Q: What does r²SCAN+rVV10 give for HfY₂O₄F₂ in P3̄m1?
A: The cell volume (9 atoms) is 109.7 Å³.

Q: What does HSE06+D3 give for VAsO5 in P4/nmm?
A: The unit-cell volume is 179.6 Å³, the number of atoms in the cell is 14 and the volume per atom is 12.83 Å³.

Q: What does SevenNet-l3i5 (machine-learned potential) give for GaTaHf in P4/nmm?
A: The unit-cell volume (6 atoms) is 112.1 Å³.

Q: What does r²SCAN+SOC give for AuTi₃ in Cmcm?
A: The conventional cell volume (Z = 4) is 268.2 Å³.

Task: estimate the OFR2 result for Nb₂Ta₃TiC₃ in P3m1.
Answer: cell volume (Z = 1) 122.8 Å³

Q: What does GGA-PBEsol give for ordered In₀.₅Sc₀.₅N in P3m1?
A: The unit cell volume is 223.0 Å³ and the number of atoms in the cell is 16.

Q: What does MACE-MPA-0 (machine-learned potential) give for BiScO₃ in R3c?
A: The volume of the unit cell (hexagonal axes) is 427.4 Å³, the number of formula units Z is 6 and the volume per atom is 14.25 Å³.

Q: What does HSEsol give for Y₃La in P6̄m2?
A: The conventional cell volume is 135.2 Å³ and the number of atoms in the cell is 4.

Q: What does GGA-PBEsol give for MoNbO₅ in Amm2?
A: The unit cell volume (14 atoms) is 187.1 Å³ and the volume per atom is 13.36 Å³.

Task: estimate the r2SCAN meta-GGA result for SmK₃O₃ in Imma.
Answer: volume of the unit cell 584.6 Å³ and number of formula units Z 4

Q: What does DFT-LDA give for Ti2MoTl in P4/mmm?
A: The volume of the unit cell (4 atoms) is 66.76 Å³.

Q: What does r2SCAN meta-GGA give for AgYGe in P6̄2m?
A: The unit-cell volume (9 atoms) is 185.9 Å³.

Task: estimate the r2SCAN meta-GGA result for Pt₂MgSrSi₂ in P3̄m1.
Answer: unit-cell volume (Z = 1) 115.3 Å³

Task: estimate the r²SCAN+rVV10 result for IrS₂ in Pnma.
Answer: conventional cell volume (12 atoms) 217.9 Å³

Q: What does r2SCAN meta-GGA give for TiRbIO₆ in P312?
A: The cell volume V is 146.7 Å³ and the number of atoms in the cell is 9.

Q: What does r2SCAN meta-GGA give for YGd₃BaSi₃O₁₃ in P6₃?
A: The volume of the conventional unit cell is 551.0 Å³ and the number of atoms in the cell is 42.

Task: estimate the SevenNet-0 (machine-learned potential) result for Cd₃F₂BrCl₃ in Fmm2.
Answer: unit cell volume (36 atoms) 1051 Å³ and volume per atom 29.20 Å³

Task: estimate the MACE-MPA-0 (machine-learned potential) result for TiCaSb₂ in R3m.
Answer: cell volume (hexagonal axes, 12 atoms) 320.6 Å³ and volume per atom 26.72 Å³

Task: estimate the GGA-PBE result for Ga₄P₃As in Amm2.
Answer: conventional cell volume 347.2 Å³ and number of formula units Z 2

Task: estimate the GGA-PBEsol result for TaLuO₄ in Cmc2₁.
Answer: conventional cell volume 312.2 Å³ and number of formula units Z 4

Q: What does PET-MAD-S 1.6 (machine-learned potential) give for K₂HSI in P2₁/m?
A: The volume of the unit cell is 314.7 Å³ and the number of atoms in the cell is 10.

Q: What does SevenNet-0 (machine-learned potential) give for NiHI in P6₃/mmc (remark: doubtful: it relaxed to a cell whose proportions differ from the given one's by over 8%)?
A: The conventional cell volume (6 atoms) is 103.7 Å³.

Task: estimate the MACE-MPA-0 (machine-learned potential) result for ordered Sn₀.₅Ge₀.₄Si₀.₁ in I4̄.
Answer: conventional cell volume (20 atoms) 564.5 Å³

Task: estimate the HSE06+D3 result for Sr3CaH4Br4 in P4mm.
Answer: volume of the unit cell 238.6 Å³ and number of formula units Z 1